Calculated properties

| formula | symmetry | method | remark | result |
|---|---|---|---|---|
| Co4 Cu3 Mg1 O12 | Im$\bar{3}$ | r2SCAN+U | - | total spin moment 0.39 μB/formula unit |
| Al4 C6 Hf3 | R$\bar{3}$m | r2SCAN | - | total spin moment 0.00 μB/formula unit |
| Al2 Li2 Ni3 O8 | P1 | r2SCAN+U | - | net magnetic moment per formula unit 0.00 μB |
| Co1 Ni1 Si4 | R$\bar{3}$m | PBEsol | - | magnetic moment 0.00 μB/formula unit |
| antiperovskite FeCo$_3$N | - | HSE06 | - | net moment per formula unit 8.01 μB |
| Gd2Mn2Si5Ge | Amm2 | optB88-vdW+U | another spin order may be lower | total magnetic moment 14.1 μB/formula unit |
| Cr3 Si1 Ti2 | P6$_3$/mmc | r2SCAN | - | total magnetic moment 0.00 μB per formula unit |
| F4 K1 Ni1 | C2/m | r2SCAN | - | net magnetic moment 0.50 μB per formula unit |
| Ag1 As2 In3 Te2 | P$\bar{4}$m2 | HSE06 | - | total magnetic moment 0.00 μB per formula unit |
| CuPSe | Cmc21 | r2SCAN | - | total spin moment per formula unit 0.00 μB |
| LiBiSe2 | P41212 | r2SCAN+rVV10 | - | magnetic moment per formula unit 0.00 μB |
| ErCuO3 | R-3c | r2SCAN+SOC | not the ground state; doubtful | magnetic moment per formula unit 2.95 μB |